Simulation summary

When Co5BSi2 (I4/mcm) is calculated with GGA-PBEsol, the magnetic moment is 3.05 μB per formula unit.
We ran LDA+U on LiFePO4 (I-4) (remark: another spin order may be lower) and found that its net moment is 4.00 μB/formula unit.
We ran HISS on Ba2Mn2O5 (P4/mmm) (remark: not the ground state) and found that its net moment per formula unit is 8.00 μB.
When Ag2ZnIn2S5 (Cm) is calculated with r²SCAN, the magnetic moment is 0.00 μB/formula unit.
We ran r²SCAN on Ca2YSiO (Pnma) and found that its net moment per formula unit is 0.00 μB.
We ran GGA-PBE on Y4Fe9Si5 (R3m) (remark: another spin order may be lower) and found that its net magnetic moment is 3.71 μB/formula unit.
When BaPdCu (Imma) is calculated with r²SCAN+rVV10, the net moment is 0.00 μB/formula unit.
When MgBr2·2H2O (C2/m) is calculated with GGA-PBE, the net moment per formula unit is 0.00 μB.
When K2NaCoF6 (Fm-3m) is calculated with r²SCAN+rVV10, the magnetic moment per formula unit is 0.00 μB.
When Tl2SnS3 (P21/m) is calculated with r²SCAN+rVV10, the total spin moment is 0.00 μB per formula unit.
When Mg2Cd3S5 (P3m1) is calculated with r²SCAN+rVV10, the net magnetic moment is 0.00 μB/formula unit.
When Ta11Pt4 (P42/mnm) is calculated with r²SCAN, the net magnetic moment is 0.00 μB/formula unit.